Computed values

## rhombohedral Ag₃Bi₃SnSe₈ (R3̄m)
r²SCAN + SOC results
remark: The undoped crystal's own electrons and holes change the coefficient by 10 μV/K or more up to 10¹⁹ per cm³ at 300 K, up to 10²⁰ at 600 K and up to 10²⁰ at 900 K, and the second set's often at heavier doping and lower temperature too. Those values hang on the gap, and on giving electrons and holes the same relaxation time. r2SCAN usually makes a gap too narrow. HSE06 gives these bands a gap of 0.45 eV
undoped Seebeck coefficient with scattering by density of states (300 K): -49 μV/K
undoped Seebeck coefficient with scattering by density of states (600 K): -53 μV/K
undoped Seebeck coefficient with scattering by density of states (900 K): -29 μV/K

## hexagonal CaPt₂Sn (P6₃/mmc)
DFT-r2SCAN results
field gradient Vzz (Ca): -1.39 ×10²¹ V/m²
field gradient's asymmetry (Ca): 0.00
quadrupole coupling size (Ca): 1.37 MHz
highest NQR line (Ca): 0.294 MHz
field gradient Vzz (Sn): 16.7 ×10²¹ V/m²
field gradient's asymmetry (Sn): 0.00

## monoclinic K₃Ca₂PaS₆ (C2/m)
r²SCAN+rVV10 results
volume: 26 Å³/atom

## tetragonal AgGaSe₂ (P4̄m2)
r²SCAN+rVV10 results
band centre from the valence band top (filled shells, Se 4p): -3.22 eV

## LaNiCuSn2 (P4/nmm)
DFT-r2SCAN results
wavelength (dip in reflectance): 420 nm
reflectance (dip in reflectance): 42 %

## Sr2U3S8 (C2/m)
r²SCAN+rVV10 results
sizes of spin moments (with spin-orbit coupling, U): 1.78 μB
net spin moment (with spin-orbit coupling): 5.67 μB per formula unit

## orthorhombic CoRhGe₂ (Pmc2₁)
r²SCAN + SOC results
orbital moments (spins along c, Co): 0.042 μB

## C2H6NO4RbS2 (P21/c)
r²SCAN+rVV10 shifted to the HSE06 gap results
refractive index at 589 nm (at 20° from a): 1.59
refractive index at 589 nm (along b): 1.60
refractive index at 589 nm (at 38° from c): 1.61

## tetragonal Sr₂AgIn₃Sn₄ (P4̄m2)
DFT-r2SCAN results
states at Fermi level with spin-orbit coupling: 0.28 per eV per atom

## tetragonal TiNbPd₂ (P4/mmm)
DFT-r2SCAN results
wavelength (dip in reflectance): 410 nm
reflectance (dip in reflectance): 47 %

## monoclinic KBiW₂O₈ (C2/c)
DFT-r2SCAN results
quadrupole coupling size (Bi): 147 MHz
highest NQR line (Bi): 24.4 MHz
field gradient Vzz (W): 29.6 ×10²¹ V/m²
field gradient's asymmetry (W): 0.77

## tetragonal Na₃RuH₇ (P4₂/mnm)
DFT-r2SCAN results
electrons per atom (filled shells, Ru 4d): 7.5
band centre from the valence band top (filled shells, Ru 4d): -1.66 eV
electrons per atom (filled shells, H 1s): 1.2
band centre from the valence band top (filled shells, H 1s): -2.86 eV

## hexagonal TbAg₃(CN)₆·3H₂O (P6₃/mcm)
r²SCAN+rVV10 results
remark: 4f levels left out
energy above hull: 321 meV/atom
density: 3.54 g/cm³

## monoclinic Hg₂InSe(110) (C2/m), 7.8-Å-thick slab
DFT-PBEsol results
calculated smallest direct gap: 0.583 eV

## rhombohedral Ga₂AlSbTe₆ (R3̄m)
r²SCAN+rVV10 results
formation energy: -0.2 eV/atom

## Cs6Te2SeS (P3)
optB86b-vdW results
hole mass (harmonic mean over directions): 1.351 m_e

## rhombohedral Sc₄AuAg₂In (R3̄m), V_Au[0], relative to the pure elements, supercell of 32 atoms
PET-MAD-S 1.6 (machine-learned potential) results
formation energy: 2.7 eV

## triclinic C₁₃H₁₇N₃OS (P1̄)
r²SCAN+rVV10 results
field gradient Vzz (O): -18.6 ×10²¹ V/m²
field gradient's asymmetry (O): 0.87
quadrupole coupling size (O): 11.5 MHz
highest NQR line (O): 3.11 MHz
field gradient Vzz (S): -23.2 ×10²¹ V/m²
field gradient's asymmetry (S): 0.80

## monoclinic Rb₂LiBS₃ (C2)
r²SCAN+rVV10 results
field gradient Vzz (Li): 0.108 ×10²¹ V/m²
field gradient's asymmetry (Li): 0.21
quadrupole coupling size (Li): 0.104 MHz
highest NQR line (Li): 0.053 MHz
field gradient Vzz (B): 2.33 ×10²¹ V/m²
field gradient's asymmetry (B): 0.17

## orthorhombic Cr₃B₄ (Immm)
DFT-r2SCAN results
plasma frequency: 2.82 eV
rms Fermi velocity: 2.38 ×10⁵ m/s
resistivity times mean free path: 15.8 ×10⁻¹⁶ Ω m²
lowest plasma frequency: 2.34 eV
highest plasma frequency: 3.53 eV
resistivity times mean free path along best axis: 9.93 ×10⁻¹⁶ Ω m²

## trigonal MgS₂O₆F₂ (P3̄), n-type conduction
r²SCAN + SOC results
Seebeck coefficient at 300 K (doping 1e+18 per cm³): -428 μV/K
Seebeck coefficient at 300 K (doping 1e+19 per cm³): -236 μV/K
Seebeck coefficient at 300 K (doping 1e+20 per cm³): -81 μV/K

## triclinic Lu₃As₅O₁₂(100) (P1)
DFT-r2SCAN results
remark: may be polar
surface energy: 0.7 J/m2

## orthorhombic ZrGe₃ (Cmcm)
DFT-r2SCAN results
mean Bader charge (Zr): 1.47 e
mean Bader charge (Ge): -0.49 e

## monoclinic LaSb₃Te₆ (P2₁/m), Te_Sb, reduced coordinates (0.95, 0.25, 0.69), position 2e
r²SCAN+rVV10 with HSE06 band edges results
transition level above valence band (+1/0): 0.46 eV
transition level below conduction band (+1/0): 0.37 eV
transition level above valence band (0/-1): 0.48 eV
transition level below conduction band (0/-1): 0.36 eV

## orthorhombic Cu₅AgAu₄ (Pmmm)
DFT-r2SCAN results
permittivity at 633 nm (ε1): -9.9
permittivity at 633 nm (ε2): 6.7

## AuSn4As2 (P-1)
r²SCAN+rVV10 results
elastic constant (C11): 74.7 GPa
elastic constant (C12): 50.7 GPa
elastic constant (C13): 50.5 GPa
elastic constant (C22): 84.2 GPa
elastic constant (C23): 44.0 GPa
elastic constant (C33): 80.9 GPa

## Nd2Bi (I4/mmm)
r²SCAN+rVV10 results
plasma frequency: 2.88 eV
rms Fermi velocity: 3.54 ×10⁵ m/s
resistivity times mean free path: 23.9 ×10⁻¹⁶ Ω m²
lowest plasma frequency: 1.90 eV
highest plasma frequency: 3.26 eV
resistivity times mean free path along best axis: 19.7 ×10⁻¹⁶ Ω m²

## trigonal MgFeTeO₆ (P312)
r²SCAN+U results
mean Bader basin volume (Mg): 5.1 Å³
mean Bader basin volume (Fe): 6.8 Å³
mean Bader basin volume (Te): 8.4 Å³
mean Bader basin volume (O): 13.1 Å³

## cubic Sc₁₂Pd₆Bi (Im3̄)
DFT-r2SCAN results
elastic constant (C11): 124 GPa
elastic constant (C12): 58.5 GPa
elastic constant (C44): 21.5 GPa

## tetragonal Pr₂HgO₂ (I4/mmm)
DFT-r2SCAN results
volume: 22 Å³/atom

## V6GaC4 (Cmcm)
DFT-r2SCAN results
volume: 10 Å³/atom

## KF·2H2O (Pmc21)
r²SCAN+rVV10 results
isochoric specific heat at 298 K: 1.22 J/(g K)